Q: What does HSE06 give for PdTeS in C2/m?
A: The theoretical band gap with spin-orbit coupling is 0.00 eV.

Task: estimate the r2SCAN result for Ba2Zn4Al3Sn in P-4m2.
Answer: theoretical band gap with spin-orbit coupling 0.00 eV

Task: estimate the r2SCAN result for Cu3Au6Ga2 in P-1.
Answer: theoretical band gap with spin-orbit coupling 0.00 eV

Task: estimate the HSE06 result for Hf3Ni4As4 in Pm.
Answer: theoretical band gap with spin-orbit coupling 0.00 eV

Task: estimate the r2SCAN+rVV10 result for Na2Cu2Te3 in C2/m.
Answer: theoretical band gap with spin-orbit coupling 0.00 eV

Task: estimate the HSE06 result for TaSe3 in P2_1/m.
Answer: theoretical band gap with spin-orbit coupling 0.00 eV

Task: estimate the r2SCAN result for Sc7Hf in Fm-3m.
Answer: theoretical band gap with spin-orbit coupling 0.00 eV

Q: What does r2SCAN give for Zr6PtIn2 in P-62m?
A: The theoretical band gap with spin-orbit coupling is 0.00 eV.

Q: What does r2SCAN give for Ti4Ni15Sb in P4/mmm?
A: The theoretical band gap with spin-orbit coupling is 0.00 eV.

Q: What does HSE06 give for PtAsBr in P4_2/mmc?
A: The theoretical band gap with spin-orbit coupling is 0.00 eV.

Task: estimate the r2SCAN+rVV10 result for Ba2InBi2 in Cmc2_1.
Answer: theoretical band gap with spin-orbit coupling 0.00 eV

Q: What does r2SCAN give for TaVPd4 in C2/m?
A: The theoretical band gap with spin-orbit coupling is 0.00 eV.

Task: estimate the r2SCAN+rVV10 result for RbK2Te3 in Cmcm.
Answer: theoretical band gap with spin-orbit coupling 0.00 eV

Task: estimate the r2SCAN result for Cu2AuGa in P4/mmm.
Answer: theoretical band gap with spin-orbit coupling 0.00 eV

Q: What does HSE06 give for a random alloy of Y6W0.75Te0.25O12 in R-3?
A: The theoretical band gap with spin-orbit coupling is 4.48 eV, the theoretical least direct gap is 4.72 eV, the theoretical gap bowing is 1.20 eV and the bowing with spin-orbit coupling is 1.36 eV.

Q: What does HSE06 give for a random alloy of Ca2Ge0.25Si0.75O4 in Pnma?
A: The theoretical band gap with spin-orbit coupling is 5.76 eV, the theoretical least direct gap is 5.94 eV and the theoretical gap bowing is 0.29 eV.